Computed values

| formula | symmetry | method | remark | result |
|---|---|---|---|---|
| Li2CaRh4Ge2 | I4/mmm | r2SCAN | - | unit cell volume 278.1 Å³; number of atoms in the cell 18 |
| Al3B2As4Sb | R3m | PBEsol+D3(BJ)-ATM | - | unit cell volume (hexagonal axes, 30 atoms) 585.3 Å³ |
| Na2Lu2SO3 | C2 | r2SCAN | doubtful: the cell's symmetry or starting geometry may have kept it from a lower structure | unit cell volume (16 atoms) 246.1 Å³ |
| Zn2Sn2AsSb3 | C2 | PET-OMat-S (machine-learned potential) | - | unit cell volume 497.7 Å³; number of atoms in the cell 16 |
| K2MnSe2 | Ibam | HSE06 | - | unit cell volume (Z = 4) 616.0 Å³ |
| Ti4Ru8Sn3Ge | Pm-3m | PET-MAD-S 1.6 (machine-learned potential) | - | unit cell volume (16 atoms) 238.7 Å³ |
| MgGe2ZrO5 | P3m1 | rVV10 | - | unit cell volume (Z = 1) 138.5 Å³ |
| Sc8Ir2CuAu3In2 | Pm | SevenNet-l3i5 (machine-learned potential) | - | unit cell volume (Z = 1) 314.8 Å³ |
| Cu3Au-type HfRh3 | - | MACE-MPA-0 (machine-learned potential) | - | unit cell volume (4 atoms) 61.86 Å³ |
| ScMn4P2 | P42/mnm | SevenNet-l3i5 (machine-learned potential) | - | unit cell volume (Z = 2) 174.0 Å³ |
| Sr2HfNbO6 | I4/m | PBE | - | unit cell volume (Z = 2) 272.7 Å³ |
| ordered Ge2.5Si0.5N4 | Pm | PBE | - | unit cell volume (14 atoms) 174.7 Å³ |
| Y3MnTe6 | R3 | PBE | - | unit cell volume (hexagonal axes) 1006 Å³; number of atoms in the cell 30 |
| GaAlN2 | Cmmm | r2SCAN | - | unit cell volume 181.8 Å³; number of formula units Z 4 |
| ZnFe3Ga28N32 | P3m1 | PBEsol | - | unit cell volume 729.0 Å³; number of formula units Z 1; volume per atom 11.39 Å³ |
| Mn2HfSe6 | C2/m | r2SCAN+rVV10 | - | unit cell volume (18 atoms) 405.9 Å³ |